Task: estimate the r²SCAN result for Zr_Ti substitutional defect at the Si0.5Ge0.5(001)/C49-TiSi2(010) interface (0.81×10¹⁴/cm²) (remark: an idealized interface; this method failed its lab check).
Answer: interface segregation energy relative to bulk C49-TiSi2 -0.45 eV and change in electron barrier height upon doping 0.01 eV

Task: estimate the r²SCAN+rVV10 with HSE06 band edges result for the zinc-blende ZnTe(110)/cubic NbRuSb(110) heterojunction.
Answer: VBO (ZnTe relative to NbRuSb) -0.825 eV and CBO (ZnTe relative to NbRuSb) 0.215 eV

Q: What does HSE give for TlPbPO4 (P2_1/m, no. 11)?
A: The computed minimum direct energy gap is 4.53 eV, the computed SOC-corrected band gap is 4.08 eV and the computed smallest same-k valence-to-conduction gap with SOC is 4.36 eV.

Task: estimate the r²SCAN result for Mo3Zn3B (Fd-3m).
Answer: magnetic moment 0.00 μ_B/atom

Task: estimate the r²SCAN result for ZnAu2O4 (I4_1/amd, no. 141).
Answer: modulus of rigidity 28.7 GPa, Young's modulus 77.6 GPa, negative ratio of transverse to axial strain 0.35, density 8.76 g/cm³, incompressibility K 59.2 GPa and elastic anisotropy (universal index) 3.4

Task: estimate the r²SCAN result for Ce2Sc2Si2O (I4/mmm).
Answer: per-atom electron population of the occupied Si(3p) states 3.2, normalized first moment of the occupied Si 3p projected density of states about EF -2.11 eV, per-atom electron population of the occupied O(2p) states 4.9 and normalized first moment of the occupied O 2p projected density of states about EF -6.29 eV

Task: estimate the r²SCAN+rVV10 result for BaRuAs (P4/nmm, no. 129).
Answer: ρλ along the worst axis 42.9 ×10⁻¹⁶ Ω m²

Q: What does r²SCAN give for TaAl3 (I4/mmm)?
A: The position of the reflectivity dip is 510 nm and the R at the reflectance dip is 47 %.

Task: estimate the r²SCAN+rVV10 result for C12H24N2O6S2V (P1, no. 1).
Answer: computed band gap Eg 2.36 eV

Task: estimate the r²SCAN+rVV10 with HSE06 band edges result for Te vacancy in Te2Se (P63mc) (site 2a at 0 0 0, in the growth that favours it most) (remark: From another starting structure this defect rearranged the whole cell, so a lower form exists, its energies are upper limits, and its levels may be wrong).
Answer: defect formation energy of the -2 charge state for EF at the valence band edge 2.01 eV

Task: estimate the PET-MAD-S 1.6 (machine-learned potential) result for Al2S2Se (I4_1md, no. 109).
Answer: formation enthalpy -1.19 eV per atom

Q: What does r²SCAN give for BeSeO3·H2O (P2_12_12_1, no. 19)?
A: The position of the strongest infrared absorption band is 3362 cm^-1, the intensity of the strongest IR band is 1427 km/mol, the total IR intensity is 8139 km/mol and the frequency of the highest polar LO mode is 3409 cm^-1.